Calculated properties

| Compound | Space group | Method | Result |
|---|---|---|---|
| tetragonal SrIrN | P4/mmm, #123 | r2SCAN, for the best-conducting or the mean polarisation | photon energy at which transitions between bands give an ε2 of 1 for the best-conducting or the mean polarisation 1.03 eV; energy of the lowest plasmon for the best-conducting or the mean polarisation 4.83 eV |
| tetragonal Ba₂Sb | I4/mmm, #139 | r2SCAN, for the best-conducting or the mean polarisation | photon energy at which transitions between bands give an ε2 of 1 for the best-conducting or the mean polarisation 0.34 eV |
| tetragonal CsPt₄Si₄ | I4/m, #87 | r2SCAN+rVV10, for the best-conducting or the mean polarisation | photon energy at which transitions between bands give an ε2 of 1 for the best-conducting or the mean polarisation 0.53 eV; energy of the lowest plasmon for the best-conducting or the mean polarisation 21.98 eV |
| monoclinic AgSnP₂Se₆ | C2, #5 | r2SCAN, for the best-conducting or the mean polarisation | photon energy at which transitions between bands give an ε2 of 1 for the best-conducting or the mean polarisation 0.65 eV; energy of the lowest plasmon for the best-conducting or the mean polarisation 0.57 eV |
| cubic Y₃SnC | Pm3̄m, #221 | r2SCAN, for the best-conducting or the mean polarisation | photon energy at which transitions between bands give an ε2 of 1 for the best-conducting or the mean polarisation 0.61 eV |
| Sc₂PbC MAX phase | - | r2SCAN+rVV10, for the best-conducting or the mean polarisation | photon energy at which transitions between bands give an ε2 of 1 for the best-conducting or the mean polarisation 0.34 eV; energy of the lowest plasmon for the best-conducting or the mean polarisation 13.73 eV |
| Li4H3 | P-3m1 | r2SCAN, for the best-conducting or the mean polarisation | photon energy at which transitions between bands give an ε2 of 1 for the best-conducting or the mean polarisation 4.66 eV; energy of the lowest plasmon for the best-conducting or the mean polarisation 2.08 eV |
| Ag5BrF4 | R-3m | r2SCAN+rVV10, for the best-conducting or the mean polarisation | photon energy at which transitions between bands give an ε2 of 1 for the best-conducting or the mean polarisation 1.78 eV |